Simulation summary

compound, symmetry, functional, remark, result
Nb₂Mo₃, R3̄m, TM, -, unit cell volume (hexagonal axes) 245.9 Å³; number of atoms in the cell 15
LuCdZn₂As₃, P3̄m1, r2SCAN, -, unit cell volume (Z = 2) 309.1 Å³; volume per atom 22.08 Å³
In₂AlP₃, Imm2, PBEsol, -, unit cell volume (Z = 2) 282.8 Å³
Li₄Cr₂Ti₃V₃O₁₆, Cm, r²SCAN+U, -, unit cell volume 558.3 Å³; number of formula units Z 2
RhIrPt₂, P4/nmm, r2SCAN, -, unit cell volume (8 atoms) 117.0 Å³; volume per atom 14.62 Å³
perovskite YTiO₃, -, BEEF-vdW, -, unit cell volume 236.2 Å³; number of formula units Z 4
ordered In₀.₂₅Ga₀.₇₅Sb, P3m1, PET-MAD-S 1.6 (machine-learned potential), -, unit cell volume 486.7 Å³; number of atoms in the cell 16
Ni₇Pd, P4/mmm, r2SCAN, -, unit cell volume 88.96 Å³; number of atoms in the cell 8
ThAu4Pb, F-43m, r2SCAN, -, unit cell volume 520.3 Å³; number of formula units Z 4
Pd₄InSi, Pmc2₁, r2SCAN, -, unit cell volume 186.7 Å³; number of formula units Z 2
AgCuIn₂S₂Te₂, C2, PBEsol, -, unit cell volume (Z = 2) 422.9 Å³
LaNiAs₂, P4/nmm, PBEsol, -, unit cell volume 157.8 Å³; number of atoms in the cell 8
polar orthorhombic ZrO₂, -, CHGNet 0.3.0 (machine-learned potential), -, unit cell volume 141.5 Å³; number of atoms in the cell 12
ordered Cd₀.₅Zn₀.₅Te, R3m, r²SCAN+rVV10, -, "unit cell volume (hexagonal axes, 12 atoms) 375.7 Å³"
MoRu₃Si₂, P4/mmm, optB88-vdW, -, unit cell volume 81.17 Å³; number of formula units Z 1; volume per atom 13.53 Å³
S, P3₁21, PBE, doubtful, unit cell volume (3 atoms) 96.95 Å³; volume per atom 32.32 Å³
BaHf(PO4)2, C2/m, r2SCAN, -, unit cell volume 358.1 Å³; number of formula units Z 2
ZrOS, F4̄3m, r2SCAN, -, unit cell volume 190.9 Å³; number of atoms in the cell 12; volume per atom 15.90 Å³
Ti3Pt2NiSi3, Cc, HSE06, -, unit cell volume 568.8 Å³; number of formula units Z 4
KNdF₄, P6̄, r2SCAN, -, unit cell volume (Z = 3) 264.2 Å³
Hf₃Co₂Cu₃, P6̄2m, MS-B86bl, -, unit cell volume (8 atoms) 120.8 Å³
GaTaVO₆, P4₂nm, r²SCAN+U, -, unit cell volume (18 atoms) 188.6 Å³
LaFe₂Ge₂, I4/mmm, r2SCAN, -, unit cell volume (10 atoms) 183.2 Å³
TbAg₂O₄, C2/c, r2SCAN, -, unit cell volume 353.6 Å³; number of formula units Z 4